## Ga3PtSr3Ge2 [P-62m], (10-10) surface, t_film = 6.2 Å
r2SCAN results
γ_surf: 0.88 J/m^2

## Ta2ZnO5 [Pmmm]
r2SCAN results
volume per atom: 14.2 Å³/atom